Computed values

r2SCAN+U shifted to the HSE06 gap predicts that NiP2O6 (C2/c) has a principal refractive index at 589 nm (axis close to the bc-plane normal) of 1.65, a refractive index nb at 589 nm of 1.66 and a principal refractive index at 589 nm (axis inclined 10° to c) of 1.67.